Task: estimate the r2SCAN with spin–orbit coupling result for electrons in CaB2C2 in I4/mcm (remark: The undoped crystal's own electrons and holes change the coefficient by 10 μV/K or more up to 10¹⁸ per cm³ at 600 K and up to 10¹⁹ at 900 K, and the second set's often at heavier doping and lower temperature too. Those values hang on the gap, and on giving electrons and holes the same relaxation time. r2SCAN usually makes a gap too narrow. HSE06 gives these bands a gap of 0.98 eV).
Answer: peak thermoelectric power factor per relaxation time at 600 K for a thermopower magnitude of 100 μV/K or more 29 ×10¹⁰ W/(m K² s)